DFT results

- ScCdInC2 [P-4m2]: r2SCAN meta-GGA conventional cell volume (5 atoms) 85.32 Å³, volume per atom 17.06 Å³
- Ni3In [Pm-3m]: DFT (PBEsol) conventional cell volume (Z = 1) 49.99 Å³, volume per atom 12.50 Å³
- BiSc4O5 [I-4m2]: r2SCAN meta-GGA conventional cell volume (20 atoms) 296.4 Å³
- Sb2S2Te [I4/mmm]: PET-OMat-S (machine-learned potential) unit cell volume 259.0 Å³, number of formula units Z 2, volume per atom 25.90 Å³
- ZnSnO3 (zinc metastannate) [R3m]: r2SCAN+rVV10 conventional cell volume (hexagonal axes) 175.8 Å³, number of atoms in the cell 15, volume per atom 11.72 Å³
- Cs3Na2GeAs3 [C2/m]: rev-vdW-DF2 unit-cell volume (Z = 4) 1166 Å³, volume per atom 32.38 Å³
- Zn2STe [R3m]: PET-MAD-S 1.6+D3(BJ) (machine-learned potential) unit cell volume (hexagonal axes) 282.1 Å³, number of formula units Z 3
- Ba3AlSb3 [Cmce]: r2SCAN+rVV10 volume of the conventional unit cell 2156 Å³, number of formula units Z 8, volume per atom 38.50 Å³
- InAl2GaAsBi3 [Pm]: PET-MAD-S 1.6 (machine-learned potential) cell volume V 248.7 Å³, number of formula units Z 1
- SmRuSi [P4/nmm]: DFT (PBEsol) unit cell volume 118.0 Å³, number of atoms in the cell 6
- Cd2Ge [Fm-3m]: PET-OMat-S (machine-learned potential) volume of the conventional unit cell 289.8 Å³, number of atoms in the cell 12, volume per atom 24.15 Å³
- hexagonal diamond Sn [P63/mmc]: PET-OMAD-S (machine-learned potential) cell volume V 139.1 Å³, number of atoms in the cell 4, volume per atom 34.78 Å³
- BaFe2C2O7 [Cmcm]: PBE+U unit cell volume (Z = 4) 690.2 Å³, volume per atom 14.38 Å³
- CuPd5In2SnSb [Pm]: DFT (PBEsol) unit cell volume 182.3 Å³, number of atoms in the cell 10
- In8Se5S3 [P3m1]: PBE+D3(BJ) conventional cell volume (16 atoms) 449.5 Å³, volume per atom 28.10 Å³
- cubic boron nitride: GFN1-xTB (tight binding) cell volume (Z = 4) 47.12 Å³
- Ac2AsSe [P4/mmm]: r2SCAN meta-GGA unit-cell volume 129.6 Å³, number of atoms in the cell 4
- Pt4Cu3Al [I4/mmm]: DFT (PBEsol) cell volume 215.8 Å³, number of formula units Z 2, volume per atom 13.49 Å³
- Sr2GaNbO6 [I4/m]: DFT (PBEsol) volume of the conventional unit cell 242.9 Å³, number of formula units Z 2
- K2HgSiTe4 [I-42m]: PET-MAD-S 1.6 (machine-learned potential) volume of the conventional unit cell (16 atoms) 533.9 Å³
- Ca2PdPtGe6 [Amm2]: PET-OMat-S (machine-learned potential) volume of the unit cell (20 atoms) 408.7 Å³
- Nb2Ni3RhAl6 [I4mm]: HSE06 hybrid DFT unit cell volume 326.0 Å³, number of atoms in the cell 24
- Cu5Ag4 [I4/m]: EAM (force field) cell volume (18 atoms) 265.2 Å³
- SrNi2Si [Pmmn]: DFT (PBEsol) unit-cell volume (8 atoms) 143.9 Å³